crystalline Ru3Ir/a-Al2O3, with 4.5 O/nm² at the interface / r²SCAN with HSE06 band edges (remark: a learned potential made the glass; doubtful) / p-type barrier height 2.80 eV
a-In0.6Zn0.4O1.3 on a GaN substrate / r²SCAN with hybrid band edges (remark: a learned potential made the glass) / hole barrier height 0.678 eV
crystalline HfTiC2/a-Al2O3, with 7 O/nm² at the interface / r²SCAN with HSE06 band edges (remark: a learned potential made the glass; doubtful) / p-type barrier height 4.277 eV
ML Bi2Te3/PtTe / r²SCAN+rVV10 with HSE06 band edges (remark: this method failed a lab check: a barrier's change between two contacts, against spectra) / p-type barrier height 0.932 eV
crystalline NbTiN2/a-HfO2, with 4.5 O/nm² at the interface / r²SCAN with HSE06 band edges (remark: a learned potential made the glass; doubtful) / p-type barrier height 3.279 eV
FeNi/a-SiO2 / r²SCAN with HSE06 band edges (remark: a learned potential made the glass; doubtful) / p-type barrier height 4.875 eV
a-TiO2 on a ML MoSe2 substrate / r²SCAN with hybrid band edges (remark: a learned potential made the glass; this method failed its lab check) / hole barrier height 2.886 eV
Cu deposited on Cd2SeTe(001) / r²SCAN with HSE06 band edges (remark: this method failed a lab check: a barrier's change between two contacts on one III–V crystal; this method failed a lab check: a barrier's change between two nitrides or other such compounds on Si or Ge) / p-type barrier height 1.06 eV
Tl3Zr/a-Al2O3 / r²SCAN with HSE06 band edges (remark: a learned potential made the glass; doubtful) / p-type barrier height 4.62 eV
a-Y0.7Hf0.3O1.41N0.16 on a 4H-SiC substrate / r²SCAN with hybrid band edges (remark: a learned potential made the glass) / hole barrier height 1.825 eV
Cr3Zr/a-ZrO2 / r²SCAN with HSE06 band edges (remark: a learned potential made the glass; doubtful) / p-type barrier height 4.16 eV
a-Be0.9Ge0.1O1.1 on a 4H-SiC substrate / r²SCAN with hybrid band edges (remark: a learned potential made the glass) / hole barrier height 2.603 eV
AuPb/a-HfSiO4 / r²SCAN with HSE06 band edges (remark: a learned potential made the glass; doubtful) / p-type barrier height 4.516 eV
RhZn/a-ZrO2 / r²SCAN with HSE06 band edges (remark: a learned potential made the glass; doubtful) / p-type barrier height 3.77 eV
crystalline MoC/a-HfO2, with 2 O/nm² at the interface / r²SCAN with HSE06 band edges (remark: a learned potential made the glass; doubtful) / p-type barrier height 3.822 eV
AgRu/a-SiO2 / r²SCAN with HSE06 band edges (remark: a learned potential made the glass; doubtful) / p-type barrier height 5.29 eV
a-Ti0.7Ga0.3O1.85 on a Si substrate / r²SCAN with hybrid band edges (remark: a learned potential made the glass; this method failed its lab check) / hole barrier height 3.679 eV
a-Si0.7Ga0.3O1.13N0.48 on a GaN substrate / r²SCAN with hybrid band edges (remark: a learned potential made the glass) / hole barrier height 0.501 eV
LuTa/a-HfSiO4 / r²SCAN with HSE06 band edges (remark: a learned potential made the glass; doubtful) / p-type barrier height 5.07 eV
crystalline MoPd/a-HfO2, with 7 O/nm² at the interface / r²SCAN with HSE06 band edges (remark: a learned potential made the glass; doubtful) / p-type barrier height 2.553 eV
Re3Nb on amorphous HfSiO4 / r²SCAN with HSE06 band edges (remark: a learned potential made the glass; doubtful) / p-type barrier height 4.796 eV
HfNi/a-Al2O3 / r²SCAN with HSE06 band edges (remark: a learned potential made the glass; doubtful) / p-type barrier height 4.563 eV
crystalline TaC on amorphous Al2O3 / r²SCAN with HSE06 band edges (remark: a learned potential made the glass; doubtful) / p-type barrier height 4.597 eV
Nb3Al/a-Al2O3 / r²SCAN with HSE06 band edges (remark: a learned potential made the glass; doubtful) / p-type barrier height 4.45 eV
crystalline Ru/a-Al2O3 / r²SCAN with HSE06 band edges (remark: a learned potential made the glass; doubtful) / p-type barrier height 3.816 eV
largely disordered Ni3Zr/a-HfO2, with 7 O/nm² at the interface / r²SCAN with HSE06 band edges (remark: a learned potential made the glass; doubtful) / p-type barrier height 3.935 eV
CoTc/a-HfSiO4 / r²SCAN with HSE06 band edges (remark: a learned potential made the glass; doubtful) / p-type barrier height 4.321 eV
AlAu/a-ZrO2 / r²SCAN with HSE06 band edges (remark: a learned potential made the glass; doubtful) / p-type barrier height 4.02 eV
Nb/a-HfO2 / r²SCAN with HSE06 band edges (remark: a learned potential made the glass; doubtful) / p-type barrier height 4.131 eV
crystalline Ru3Nb on amorphous HfO2 / r²SCAN with HSE06 band edges (remark: a learned potential made the glass; doubtful) / p-type barrier height 3.647 eV
Ir3Mo/a-SiO2 / r²SCAN with HSE06 band edges (remark: a learned potential made the glass; doubtful) / p-type barrier height 4.525 eV
a-Hf0.7Nb0.3O1.84N0.2 on a GaN substrate / r²SCAN with hybrid band edges (remark: a learned potential made the glass) / hole barrier height 0.631 eV